Simulation summary

Compound	Symmetry	System	Theory	Remark	Result
KAlB14	Imma	-	r2SCAN	-	m<sub>e</sub>*[001] 0.42 m_e; m<sub>e</sub>* along b 0.48 m_e; electron mass parallel to the a-axis 0.73 m_e
amorphous Al80La20 oxide	-	-	r²SCAN+rVV10	a learned potential made the glass	vibrational specific heat (harmonic, T = 500 K) 0.723 J g⁻¹ K⁻¹; vibrational specific heat (harmonic, T = 600 K) 0.757 J g⁻¹ K⁻¹
Nb<sub>2</sub>Mg<sub>2</sub>CuO<sub>8</sub>	C2/c, No. 15	-	r²SCAN+U	-	mean net atomic charge of Cu from Bader analysis 1.35 e; mean net atomic charge of Mg from Bader analysis 1.75 e; mean net atomic charge of Nb from Bader analysis 2.84 e; mean net atomic charge of O from Bader analysis -1.32 e
M'-TaLuO<sub>4</sub>	P2/c, No. 13	point defect V<sub>Ta</sub>	r²SCAN with HSE06 band edges	further charges may be stable	photoluminescence linewidth at 300 K for recombination of a valence-band hole with the defect in charge state -2 0.72 eV
ZnNi<sub>3</sub>Ca<sub>2</sub>	P6<sub>3</sub>/mmc, No. 194	-	r2SCAN	-	ε″ (interband, 0.5 eV) 93; ε″ (interband, 0.75 eV) 51; ε″ (interband, 1 eV) 34; ε″ (interband, 1.25 eV) 32; ε″ (interband, 1.5 eV) 24; ε″ (interband, 2 eV) 17
Co3Al2B2	Cmmm	-	r2SCAN	-	average volume per atom 9.7 Å3/atom
PtIrLaGe<sub>2</sub>	P4/nmm, No. 129	-	r2SCAN	-	main component V<sub>zz</sub> of the EFG tensor at La 3.42 ×10²¹ V/m²; (V<sub>xx</sub> − V<sub>yy</sub>)/V<sub>zz</sub> at the La site 0.00; magnitude of e²qQ/h at the La site 17.0 MHz; highest La NQR frequency 3.65 MHz
HgNa<sub>4</sub>P<sub>2</sub>	R-3m, No. 166	point defect C<sub>P</sub>, in the growth limit that most favours this defect	r²SCAN+rVV10 with HSE06 band edges	-	formation energy for E<sub>F</sub> in the middle of the band gap 3.86 eV
Cu<sub>3</sub>Ir<sub>2</sub>Hf<sub>4</sub>	P-3m1, No. 164	-	r2SCAN	-	ε″ (interband, 0.5 eV) 69; ε″ (interband, 0.75 eV) 53; ε″ (interband, 1 eV) 40; ε″ (interband, 1.25 eV) 33; ε″ (interband, 1.5 eV) 29; ε″ (interband, 2 eV) 18
AgLi<sub>2</sub>SiF<sub>8</sub>	Cmmm, No. 65	-	r2SCAN	-	mean net atomic charge of Li from Bader analysis 0.93 e; mean net atomic charge of Ag from Bader analysis 1.29 e; mean net atomic charge of Si from Bader analysis 3.42 e; mean net atomic charge of F from Bader analysis -0.82 e
MgTl<sub>2</sub>Te<sub>2</sub>	Ibam, No. 72	-	r²SCAN+rVV10	-	distance to the convex hull 49 meV atom⁻¹; E<sub>coh</sub> 2.87 eV atom⁻¹; calculated density 6.65 g/cc; formation energy per atom including spin-orbit coupling -0.515 eV atom⁻¹
Bi2FeTiO6	P1	-	r²SCAN+U	-	mean-field critical temperature 5.2 K; Θ<sub>CW</sub> -6.4 K; bandwidth of the spin-wave dispersion 0.91 meV; largest spin-wave velocity 0.42 km/s
(10-1) monoclinic WO<sub>2</sub> surface	P2<sub>1</sub>/c, No. 14	-	r²SCAN+U	-	surface energy per unit area 1.93 J/m2
Ba(NO₃)Cl	Pnma	chlorine vacancy	DD-RSH-CAM	-	(+/0) donor level above the valence band 4.81 eV; (+/0) donor level below the conduction band 2.26 eV
ordered Ba<sub>0.5</sub>Ca<sub>0.5</sub>AuBi	P-3m1, No. 164	in the BaCaAu<sub>2</sub>Sb<sub>2</sub> lattice	r2SCAN	-	average nearest-neighbor distance 2.964 Å; average of the 3 shortest interatomic distances from the Bi site 2.755 Å
Ba2Mg(BO3)2	R-3m	Dy on Ba's site, in the growth that favours it most	r²SCAN with HSE06 band edges	-	formation energy for E<sub>F</sub> in the middle of the band gap 1.14 eV